Computed values

orthorhombic strontium terbium copper selenide SrTbCuSe$_{3}$ (Cmcm) by r2SCAN meta-GGA -> valence-band separation E$_{v1}$ − E$_{v2}$ 0.00 eV
PdSi3P2 (P1) by r2SCAN meta-GGA -> valence-band separation E$_{v1}$ − E$_{v2}$ 0.25 eV
Cs3Rb2KAs2 (P3m1) by r²SCAN+rVV10 -> valence-band separation E$_{v1}$ − E$_{v2}$ 0.08 eV
NaSr2DyF8 (I-4m2) by r2SCAN meta-GGA -> valence-band separation E$_{v1}$ − E$_{v2}$ 0.04 eV
MgGaAlTe2Se2 (P1) by r²SCAN+rVV10 -> valence-band separation E$_{v1}$ − E$_{v2}$ 0.13 eV
Fr2NaBiBr6 (Fm-3m) by r²SCAN+rVV10 -> valence-band separation E$_{v1}$ − E$_{v2}$ 0.20 eV
monoclinic BGSe (BaGa$_{4}$Se$_{7}$) (Pc) by r²SCAN+rVV10 -> valence-band separation E$_{v1}$ − E$_{v2}$ 0.00 eV
triclinic C$_{12}$H$_{12}$AgK$_{5}$N$_{2}$O$_{22}$S$_{4}$ (P-1) by r²SCAN+rVV10 -> valence-band separation E$_{v1}$ − E$_{v2}$ 0.00 eV
tetragonal lithium strontium bismuth oxide LiSr$_{2}$BiO (P4/mmm) by r2SCAN meta-GGA -> valence-band separation E$_{v1}$ − E$_{v2}$ 0.69 eV
C4H7N3O2 (P21/c) by r²SCAN+rVV10 -> valence-band separation E$_{v1}$ − E$_{v2}$ 0.05 eV
KLiBeH4 (P21/m) by r2SCAN meta-GGA -> valence-band separation E$_{v1}$ − E$_{v2}$ 0.00 eV
monoclinic rubidium copper mercury chloride Rb$_{2}$Cu$_{2}$HgCl$_{6}$ (C2/m) by r²SCAN+rVV10 -> valence-band separation E$_{v1}$ − E$_{v2}$ 0.08 eV
tetragonal rubidium rhenium hydride Rb$_{3}$ReH$_{8}$ (I-42m) by r2SCAN meta-GGA -> valence-band separation E$_{v1}$ − E$_{v2}$ 2.68 eV
monoclinic NaSmP$_{4}$O$_{12}$ (P2$_{1}$/c) by r2SCAN meta-GGA -> valence-band separation E$_{v1}$ − E$_{v2}$ 0.00 eV
rhombohedral Cs$_{2}$Th(BO$_{3}$)$_{2}$ (R-3m) by r2SCAN meta-GGA -> valence-band separation E$_{v1}$ − E$_{v2}$ 0.35 eV
RbLi(BH4)2 (Cmc21) by r2SCAN meta-GGA -> valence-band separation E$_{v1}$ − E$_{v2}$ 0.00 eV
cubic Ca$_{6}$Sn$_{2}$NF (Fm-3m) by r2SCAN meta-GGA -> valence-band separation E$_{v1}$ − E$_{v2}$ 0.00 eV
orthorhombic ordered Cs$_{0.5}$K$_{0.5}$Au (Amm2) by r2SCAN meta-GGA -> valence-band separation E$_{v1}$ − E$_{v2}$ 2.42 eV
triclinic Na$_{4}$Ge$_{2}$S$_{5}$ (P-1) by r2SCAN meta-GGA -> valence-band separation E$_{v1}$ − E$_{v2}$ 0.17 eV
monoclinic C$_{4}$H$_{14}$Br$_{2}$N$_{2}$O (C2/c) by r²SCAN+rVV10 -> valence-band separation E$_{v1}$ − E$_{v2}$ 0.02 eV
monoclinic C$_{10}$H$_{16}$CuIN$_{4}$S$_{2}$ (C2/c) by r²SCAN+rVV10 -> valence-band separation E$_{v1}$ − E$_{v2}$ 0.00 eV
orthorhombic praseodymium lutetium oxide PrLuO$_{3}$ (Pnma) by r2SCAN meta-GGA -> valence-band separation E$_{v1}$ − E$_{v2}$ 0.00 eV
orthorhombic cesium niobium selenide CsNbSe$_{3}$ (Cmc2$_{1}$) by r²SCAN+rVV10 -> valence-band separation E$_{v1}$ − E$_{v2}$ 0.62 eV
cubic Sn$_{2}$ClF$_{3}$ (P2$_{1}$3) by r2SCAN meta-GGA -> valence-band separation E$_{v1}$ − E$_{v2}$ 0.00 eV
tetragonal C$_{12}$H$_{10}$Br$_{2}$Te (I4$_{1}$) by r²SCAN+rVV10 -> valence-band separation E$_{v1}$ − E$_{v2}$ 0.12 eV
monoclinic antimony telluride (Sb$_{2}$Te$_{3}$) (C2/m) by r²SCAN+rVV10 -> valence-band separation E$_{v1}$ − E$_{v2}$ 0.31 eV
orthorhombic barium nitridoborate (Ba$_{3}$B$_{2}$N$_{4}$) (Immm) by r2SCAN meta-GGA -> valence-band separation E$_{v1}$ − E$_{v2}$ 0.59 eV
rhombohedral CaZnAsCl (R-3m) by r²SCAN+rVV10 -> valence-band separation E$_{v1}$ − E$_{v2}$ 0.00 eV
orthorhombic KIn(SeO$_{3}$)$_{2}$ (Pnma) by r2SCAN meta-GGA -> valence-band separation E$_{v1}$ − E$_{v2}$ 0.00 eV
monoclinic thallium platinum sulfide Tl$_{2}$Pt$_{5}$S$_{6}$ (P2$_{1}$/c) by r2SCAN meta-GGA -> valence-band separation E$_{v1}$ − E$_{v2}$ 0.00 eV
monoclinic Cd(NH$_{3}$)$_{2}$I$_{2}$ (C2/m) by r²SCAN+rVV10 -> valence-band separation E$_{v1}$ − E$_{v2}$ 0.00 eV
triclinic C$_{16}$H$_{12}$N$_{2}$S$_{4}$ (P-1) by r²SCAN+rVV10 -> valence-band separation E$_{v1}$ − E$_{v2}$ 0.08 eV